Simulation summary

According to r²SCAN, K2MgTiS4 [P2] has a mean atomic volume of 21.9 Å3/atom.
At the GGA-PBE level, Sn4AsP3 [Pm-3m] shows a mean atomic volume of 22.6 Å3/atom.